Calculated properties

Task: estimate the DFT-LDA result for cubic Mg₄SrK in F4̄3m.
Answer: unit cell volume (24 atoms) 718.0 Å³

Task: estimate the r2SCAN meta-GGA result for monoclinic Y₄La₂O₉ in C2/m.
Answer: unit cell volume (30 atoms) 445.5 Å³

Task: estimate the r2SCAN meta-GGA result for monoclinic Al₂Sc₄YN₇ in Cm (remark: doubtful: this method may have relaxed the cell to another structure than the given one).
Answer: unit cell volume 317.4 Å³ and number of formula units Z 2

Task: estimate the MACE-MPA-0+D3(BJ) (machine-learned potential) result for orthorhombic AlInO₃ in Pnma.
Answer: unit cell volume (Z = 4) 198.4 Å³

Q: What does r²SCAN+rVV10 give for orthorhombic ordered Mg₀.₅Zn₀.₅Te in Pnma?
A: The unit cell volume (16 atoms) is 570.4 Å³.

Task: estimate the r²SCAN+rVV10 result for tetragonal zinc aluminum telluride in I4̄2m.
Answer: unit cell volume 423.8 Å³ and number of atoms in the cell 14

Task: estimate the PET-OMAD-S (machine-learned potential) result for SnTiN2 in Ima2.
Answer: unit cell volume (Z = 4) 236.1 Å³

Q: What does HSE06+D3 give for tetragonal iron trigallide in P4₂/mnm?
A: The unit cell volume is 237.8 Å³ and the number of formula units Z is 4.

Task: estimate the vdW-DF2 result for Mg3Hg2ZnTe6 in P3m1.
Answer: unit cell volume (Z = 1) 443.2 Å³ and volume per atom 36.93 Å³

Task: estimate the HSE06 hybrid DFT result for triclinic AlTlZnSeTe₃ in P1.
Answer: unit cell volume (Z = 1) 219.4 Å³

Task: estimate the DFT (PBE) result for CuPt-ordered Ga₀.₅In₀.₅Sb.
Answer: unit cell volume (hexagonal axes, 12 atoms) 402.8 Å³

Q: What does PET-OMat-S (machine-learned potential) give for tetragonal CuMn₄Ti₅ in P4/mmm?
A: The unit cell volume (Z = 1) is 135.5 Å³.

Q: What does r2SCAN meta-GGA give for tetragonal SnRuSr₂O₆ in I4/m?
A: The unit cell volume is 255.7 Å³ and the number of formula units Z is 2.

Q: What does HSE06 hybrid DFT give for tetragonal platinum monoboride in P4/nmm?
A: The unit cell volume (4 atoms) is 45.77 Å³.

Q: What does DFT (PBE) give for monoclinic BeGeAsP in Pm?
A: The unit cell volume (Z = 2) is 152.8 Å³.

Task: estimate the r²SCAN+rVV10 result for trigonal AlV₂As₃ in P3m1.
Answer: unit cell volume (Z = 2) 224.3 Å³